When HfSiO4 [Cmmm] is calculated with DFT-PBEsol, the volume of the unit cell (12 atoms) is 121.2 Å³.